Simulation summary

MACE-MPA-0 (machine-learned potential) run on Cd4Zn3S6Se (space group R3m) finished: cell volume V (hexagonal axes, Z = 3) = 1012 Å³
HSE06 run on Pd2P4S11O (space group P2) finished: cell volume V = 400.4 Å³, number of atoms in the cell = 18, volume per atom = 22.24 Å³